Simulation summary

Crystal	Symmetry	Theory	Magnetization [T]	Spin polarization at the Fermi level [%]
ScFeOs	Imma	DFT (r2SCAN)	0.60	-16
ZrMnRhIr	F-43m	DFT (r2SCAN)	0.91	54